Within r2SCAN+rVV10, Hf3Te2 (I4/mmm) is found to have a bulk modulus of 56 GPa.
Within r2SCAN+rVV10, arsenic triselenide (As$_2$Se$_3$) (C2/m) is found to have a computed band gap of 0.8 eV. Experiment gives As2Se3 (amorphous) an optical gap of 1.76 eV (300 K, liquid quenched).
AgCu2Sc3Se6 (P31m) (temperature: 900, bands: hse06, carriers: electrons, doping: 19) was studied in strained cells' levels (r2SCAN, without spin-orbit coupling), where its deformation potential Ξ of the conduction band equals 1.3 eV.
CrTiF6 (I4/mmm) was studied in r2SCAN+U, where its electric field gradient V$_{zz}$ at Cr equals -8.69 ×10²¹ V/m², its quadrupole asymmetry parameter for chromium equals 0.01, its magnitude of the Cr quadrupole coupling constant equals 31.5 MHz, its highest-frequency Cr NQR line equals 15.8 MHz, its electric field gradient V$_{zz}$ at Ti equals -4.30 ×10²¹ V/m² and its quadrupole asymmetry parameter for titanium equals 0.00.
F on O's site in La4Zr3O12 (P1) (site 1a at 0.66 0.49 0.18) was studied in r2SCAN with HSE06 band edges, where its ZPL energy for hole capture by the 0 charge state equals 4.53 eV, its Franck–Condon shift for hole capture at charge 0 equals 0.97 eV, its average phonon energy for hole capture in charge state 0 equals 46 meV, its lower limit on the Huang–Rhys factor for hole capture by a center of charge 0 equals 21.0, its classical activation energy for non-radiative capture of a hole by the defect with charge 0 equals 3.28 eV and its PL peak position for radiative hole capture by the 0 charge state equals 3.56 eV.
winstanleyite (titanium tellurite) was studied in DFT-r2SCAN, where its Pugh's ratio B/G equals 0.84, its longitudinal speed of sound equals 4.25 km s⁻¹, its transverse speed of sound equals 2.89 km s⁻¹, its mean acoustic wave velocity equals 3.15 km s⁻¹, its θ$_D$ equals 388 K and its amorphous limit of the lattice thermal conductivity equals 0.96 W m⁻¹ K⁻¹.
Within DFT-r2SCAN, orthorhombic Bi$_2$MoO$_6$ is found to have a bulk modulus of 46 GPa.
BaNi(PO4)2 (P-3) (at 300 K) was studied in r2SCAN+U, where its force from third-order IFCs as % of that from second-order IFCs at classical thermal displacements equals 14, its four-phonon scattering as a percentage of all scattering of heat-carrying phonons equals 9 and its wave-like tunneling share of κ$_L$ in percent equals 6.
CaLaIr$_2$Al (Imm2) was studied in DFT-r2SCAN, where its real part of the dielectric constant at a wavelength of 633 nm equals 1.5 and its optical dielectric constant (imaginary part, 633 nm) equals 14.
NbV$_2$Al (P4/mmm) was studied in DFT-r2SCAN (remark: The state that began with all its spins parallel has lost its moments, and lies 179 meV per spin above this order in r2SCAN, which is far less than parallel spins do in the model. So its spins don't follow the model, and none of these values can be relied on; may be wrong, to judge by measurements), where its Néel point equals 2080 K, its T$_{MF}$ equals 2640 K, its asymptotic Curie temperature equals -1540 K, its width of the magnon spectrum equals 814 meV and its maximum spin-wave velocity equals 210 km s⁻¹.
Fe$_5$Ir$_3$ (Cmmm) was studied in the RPA on formation and cohesion (on r2SCAN's orbitals), where its RPA formation energy equals -0.15 eV atom⁻¹ and its cohesive energy E$_{coh}$ from ACFDT-RPA equals 5.50 eV atom⁻¹.
Within DFT-r2SCAN, ordered Sn$_{0.75}$Ge$_{0.25}$O$_2$ (Immm) is found to have an electronic contribution to the dielectric constant from r2SCAN of 4.15.
A (101)-oriented surface of lecontite (NH$_4$NaSO$_4$·2H$_2$O) (top layer H (out of H$_5$NaO$_2$), then H (out of HO), N, H, H$_2$O, O (out of HO), H$_4$NaO$_2$ (out of H$_5$NaO$_2$) and O) was studied in r2SCAN+rVV10, where its E$_{SS}$ − E$_V$ (filled surface states) equals 0.21 eV, its lowest empty surface level below the bottom of the conduction band equals 0.13 eV and its scalar surface stress ½ Tr f (positive if tensile) equals 0.2 N/m.
Within r2SCAN+rVV10, Sc4TaRu5 (P4/mmm) is found to have a bulk modulus of 177 GPa.
Within DFT-r2SCAN, Ca2GaAl3 (R-3m) is found to have an elastic stiffness C11 of 123 GPa, an elastic stiffness C12 of 28.5 GPa, an elastic stiffness C13 of 31.3 GPa, an elastic stiffness C33 of 115 GPa, an elastic stiffness C44 of 45.0 GPa and an elastic stiffness C14 of -0.5 GPa.
Within DFT-r2SCAN, Ca2NiRhSi2 (P-4m2) is found to have an ε$_2$ at 3 eV excluding the intraband (Drude) term of 11 and an ε$_2$ at 5 eV excluding the intraband (Drude) term of 5.7.
MnRuNiGa (I-4m2) was studied in optB88-vdW, where its electronic density of states near the Fermi level (within about 0.4 eV) equals 0.710 states/eV per atom, its spin polarisation in the vicinity of the Fermi level equals 52.16 % and its largest on-site spin moment equals 3.141 μ_B.
Within DFT-r2SCAN, RbNiO2 (Cmce) is found to have a bulk modulus of 45 GPa.
Sc$_3$Mg$_2$Ni$_3$ (P6$_3$/mcm) was studied in DFT-r2SCAN, where its unscreened intraband plasma energy equals 2.94 eV, its lowest principal unscreened plasma frequency equals 2.78 eV, its ħω of the lowest plasmon equals 12.63 eV, its plasmonic quality factor −ε$_1$/ε$_2$ at 633 nm equals 0.40, its solar absorptance α$_s$ (opaque) equals 37 % and its visible light transmission (VLT) through a 10 nm film equals 28 %.
α-ruthenium tetraphosphide was studied in DFT-r2SCAN, where its high-frequency dielectric constant equals 15.9, its lattice contribution to the static dielectric constant equals 3.88, its index of refraction equals 3.98, its birefringence magnitude equals 0.144, its R (below E$_g$) equals 0.358 and its clamped-ion polarisability equals 15.4 Å³ per formula unit.
Within r2SCAN with spin–orbit coupling, holes in PbGe(PO4)2 (C2/c) is found to have a S (600 K, doping 1e+18 cm⁻³) of 698 μV K⁻¹, a S (600 K, doping 1e+19 cm⁻³) of 500 μV K⁻¹, a S (600 K, doping 1e+20 cm⁻³) of 304 μV K⁻¹ and a S (600 K, doping 1e+21 cm⁻³) of 128 μV K⁻¹.
Within DD-r2SCANH, YHOSe (P2$_1$/m) (ε$_{biax}$ = -3% in the (001) plane) is found to have a computed band gap of 3.5 eV.
TiTaPdAu (P4mm) was studied in DFT-r2SCAN, where its cell volume per atom equals 17 A^3/atom.
RbLiTeO3·2H2O (P1) was studied in DFT-r2SCAN (remark: without LO-TO splitting), where its highest Γ-point phonon frequency equals 3221 cm^-1.
KTlO (C2/m) was studied in DFT-r2SCAN, where its Tl–O nearest-neighbor distance equals 2.34 Å and its K–O nearest-neighbor distance equals 2.67 Å.
Within DFT-r2SCAN, Ru$_2$FeSi (P4/mmm) is found to have a cell volume per atom of 13 A^3/atom.
Within GFN1-xTB (tight binding), 2H-tungsten diselenide ([11-20], [1-100] shear strain component = +3.38%) (remark: doubtful) is found to have a m$_e$* of 0.60 m0.
Within PET-OMat-S (machine-learned potential), NbRu3Si2 (P4/mmm) is found to have a lowest Γ-point phonon frequency excluding acoustic modes (imaginary reported as negative) of 48.11 cm^-1.
Within r2SCAN with spin–orbit coupling, electrons in Ba4Ta2WO12 (R3m) is found to have a S (300 K, doping 1e+18 cm⁻³) of -567 μV K⁻¹, a S (300 K, doping 1e+19 cm⁻³) of -369 μV K⁻¹, a S (300 K, doping 1e+20 cm⁻³) of -176 μV K⁻¹ and a S (300 K, doping 1e+21 cm⁻³) of -53 μV K⁻¹.
Within DFT-HSE06, CaAg$_4$F$_7$ (P-1) is found to have a computed band gap of 0.0 eV.
Within r2SCAN with HSE06 band edges, the point defect P$_\text{Ge}$ in chalcopyrite zinc germanium phosphide (in the growth limit that most favours this defect) is found to have a formation energy E$_f$ of the defect with charge +1 for a Fermi level at the top of the valence band of -0.09 eV, a formation energy E$_f$ of the defect with charge 0 for a Fermi level at the top of the valence band of 1.40 eV and a formation energy E$_f$ of the defect with charge -1 for a Fermi level at the top of the valence band of 3.09 eV.
La$_2$Zn$_4$AlGe$_3$ (P-4m2) was studied in DFT-r2SCAN, where its ρλ along the worst axis equals 35.1 ×10⁻¹⁶ Ω m².